Calculated properties

hexagonal PtSn | DFT (r2SCAN) | D_calc 12.84 g cm⁻³ | ΔE vs. competing phases -84 meV/atom | cohesive energy Ec 5.08 eV atom⁻¹ | D(EF) 0.34 per eV per atom; vs measured: density 13.18 g/cm³ (niggliite, nickeline group)
Bi2MgTiO6 (P21/c) | DFT (r2SCAN) | D_calc 8.07 g cm⁻³ | ΔE vs. competing phases 33 meV/atom | cohesive energy Ec 5.03 eV atom⁻¹
Ca5La4Pd6 (No. 146) | DFT (r2SCAN) | D_calc 5.70 g cm⁻³ | ΔE vs. competing phases 23 meV/atom | D(EF) 0.66 per eV per atom
Ca3Ni5Ga (No. 24) | DFT (r2SCAN) | D_calc 5.69 g cm⁻³ | ΔE vs. competing phases 17 meV/atom | cohesive energy Ec 3.82 eV atom⁻¹ | D(EF) 0.45 per eV per atom
Ba2Bi2Te (No. 69) | DFT (PBE) | D_calc 6.81 g cm⁻³ | ΔE vs. competing phases 109 meV/atom | cohesive energy Ec 3.27 eV atom⁻¹ | D(EF) 0.08 per eV per atom
RbAs (No. 19) | DFT (PBE) | D_calc 3.65 g cm⁻³ | ΔE vs. competing phases -17 meV/atom | cohesive energy Ec 2.30 eV atom⁻¹
FeO(OH)·2H2O (P21) | r²SCAN+rVV10 | D_calc 2.22 g cm⁻³ | ΔE vs. competing phases 73 meV/atom | cohesive energy Ec 3.96 eV atom⁻¹
Ba2Mg2Bi2O (No. 139) | r²SCAN+rVV10 | D_calc 6.42 g cm⁻³ | ΔE vs. competing phases 218 meV/atom | cohesive energy Ec 3.67 eV atom⁻¹
TiMn2Ge2 (I4/mmm) | DFT (r2SCAN) | D_calc 6.72 g cm⁻³ | cohesive energy Ec 4.00 eV atom⁻¹ | D(EF) 0.49 per eV per atom
GeVO4 (Cc) | r²SCAN+U | D_calc 5.49 g cm⁻³ | ΔE vs. competing phases 41 meV/atom
Cd2Cl3 (No. 12) | r²SCAN+rVV10 | D_calc 4.21 g cm⁻³ | ΔE vs. competing phases 36 meV/atom | cohesive energy Ec 2.57 eV atom⁻¹
dithallium tritelluride (No. 15) | r²SCAN+rVV10 | D_calc 7.88 g cm⁻³ | ΔE vs. competing phases -3 meV/atom | cohesive energy Ec 2.67 eV atom⁻¹; vs measured: Tl2Te3 (monoclinic, Cc): density 7.988 g/cm³ (X-ray density, X-ray diffraction)
NbMo2Al (No. 123) | DFT (PBEsol) | D_calc 8.203 g cm⁻³ | ⟨dNN⟩ 2.703 Å | a 3.322 Å | lattice parameter c 5.718 Å | ⟨dNN⟩ (Mo site, 14-fold coordination) 2.930 Å
EuMo2Al4 (No. 139) | DFT (r2SCAN) | D_calc 6.09 g cm⁻³ | ΔE vs. competing phases 69 meV/atom | cohesive energy Ec 4.27 eV atom⁻¹ | D(EF) 0.65 per eV per atom
K4Li2Cd2S5 (No. 119) | r²SCAN+rVV10 | D_calc 3.00 g cm⁻³ | ΔE vs. competing phases 54 meV/atom | cohesive energy Ec 3.13 eV atom⁻¹
MnGeF8 (No. 44) | DFT (r2SCAN) | D_calc 4.14 g cm⁻³ | ΔE vs. competing phases 20 meV/atom | cohesive energy Ec 3.94 eV atom⁻¹